DFT results

We ran DFT-PBEsol on La3FeGe (P4mm, No. 99) and found that its unit-cell volume is 131.4 Å³ and its number of formula units Z is 1.
We ran DFT (r2SCAN) on Sn2SeTe (Pmm2, No. 25) and found that its unit-cell volume is 122.8 Å³ and its number of formula units Z is 1.
We ran DFT (LDA) on In5GaN3As3 (Cm, No. 8) and found that its volume of the conventional unit cell is 477.2 Å³ and its number of atoms in the cell is 24.
We ran DFT (LDA) on wurtzite AlP (P63mc, No. 186) and found that its unit cell volume (Z = 2) is 80.99 Å³.
When GePb3 (P-4m2) is calculated with PET-MAD-S 1.6 (machine-learned potential), the unit cell volume is 146.5 Å³ and the number of formula units Z is 1.
We ran DFT (r2SCAN) on Co4GaAlSn2 (Pmmm, No. 47) and found that its unit cell volume is 106.8 Å³ and its number of formula units Z is 1.
When Cu2FeS3 (Imm2, No. 44) is calculated with DFT (r2SCAN), the unit cell volume is 213.5 Å³ and the number of atoms in the cell is 12.
We ran DFT (r2SCAN) on NiPd3 (Cmcm, No. 63) and found that its volume of the unit cell is 225.8 Å³ and its number of atoms in the cell is 16.
When MoW3O12 (P4, No. 75) is calculated with MACE-MPA-0 (machine-learned potential), the volume of the conventional unit cell is 230.1 Å³ and the number of atoms in the cell is 16.
When SrAg2MgF6 (P21/c, No. 14) is calculated with DFT (r2SCAN), the cell volume V is 286.4 Å³ and the number of formula units Z is 2.
We ran DFT (r2SCAN) on AuBO2 (P21) and found that its unit cell volume (80 atoms) is 852.8 Å³.
When stannite Cu2ZnGeS4 is calculated with DFT-PBEsol, the volume of the conventional unit cell (16 atoms) is 290.8 Å³.